Calculated properties

orthorhombic La5Sb4Te in Immm by G0W0 from r²SCAN → lifetime of electrons at 2 eV by G0W0 9.5 fs, inelastic mean free path of electrons at 2 eV by G0W0 0.4 nm, inelastic mean free path of electrons at 5 eV by G0W0 0.6 nm, lifetime of holes at 2 eV by G0W0 10.0 fs, inelastic mean free path of holes at 2 eV by G0W0 2.2 nm
rhombohedral C5Nb2Ta4 in R-3m, start: r²SCAN by G0W0 from r²SCAN → lifetime of electrons at 2 eV by G0W0 8.9 fs, inelastic mean free path of electrons at 2 eV by G0W0 4.4 nm, lifetime of holes at 2 eV by G0W0 11.0 fs, inelastic mean free path of holes at 2 eV by G0W0 2.6 nm, inelastic mean free path of electrons at 5 eV by G0W0 1.0 nm
β-brass (CuZn) in Pm-3m by G0W0 from r²SCAN → lifetime of electrons at 2 eV by G0W0 20.6 fs, inelastic mean free path of electrons at 2 eV by G0W0 26.1 nm, inelastic mean free path of electrons at 5 eV by G0W0 6.6 nm, lifetime of holes at 2 eV by G0W0 14.1 fs, inelastic mean free path of holes at 2 eV by G0W0 9.8 nm
rhombohedral LaMg6Y in R-3m by G0W0 from r²SCAN → lifetime of electrons at 2 eV by G0W0 8.7 fs, inelastic mean free path of electrons at 2 eV by G0W0 1.2 nm, inelastic mean free path of electrons at 5 eV by G0W0 0.4 nm, lifetime of holes at 2 eV by G0W0 3.9 fs, inelastic mean free path of holes at 2 eV by G0W0 2.38 nm
hexagonal AlB4Li in P6/mmm by G0W0 from r²SCAN → lifetime of electrons at 2 eV by G0W0 7.8 fs, inelastic mean free path of electrons at 2 eV by G0W0 9.4 nm, inelastic mean free path of electrons at 5 eV by G0W0 2.8 nm, lifetime of holes at 2 eV by G0W0 5.1 fs, inelastic mean free path of holes at 2 eV by G0W0 4.3 nm
cubic AgSc2Zr in Fm-3m by G0W0 from r²SCAN → lifetime of electrons at 2 eV by G0W0 3.12 fs, inelastic mean free path of electrons at 2 eV by G0W0 0.8 nm, inelastic mean free path of electrons at 5 eV by G0W0 0.4 nm, lifetime of holes at 2 eV by G0W0 2.1 fs, inelastic mean free path of holes at 2 eV by G0W0 0.8 nm
cubic Al3Nb in Pm-3m by G0W0 from r²SCAN → lifetime of electrons at 2 eV by G0W0 6.0 fs, inelastic mean free path of electrons at 2 eV by G0W0 4.6 nm, inelastic mean free path of electrons at 5 eV by G0W0 1.5 nm, lifetime of holes at 2 eV by G0W0 6.5 fs, inelastic mean free path of holes at 2 eV by G0W0 4.0 nm
Sr3Ir in Cmcm by G0W0 from r²SCAN → lifetime of electrons at 2 eV by G0W0 3.8 fs, inelastic mean free path of electrons at 2 eV by G0W0 1.0 nm, inelastic mean free path of electrons at 5 eV by G0W0 0.3 nm, lifetime of holes at 2 eV by G0W0 5.5 fs, inelastic mean free path of holes at 2 eV by G0W0 0.5 nm
monoclinic Co2Ge3 in C2/c by G0W0 from r²SCAN → lifetime of electrons at 2 eV by G0W0 6.6 fs, inelastic mean free path of electrons at 2 eV by G0W0 3.7 nm, inelastic mean free path of electrons at 5 eV by G0W0 1.4 nm, lifetime of holes at 2 eV by G0W0 5.2 fs, inelastic mean free path of holes at 2 eV by G0W0 0.7 nm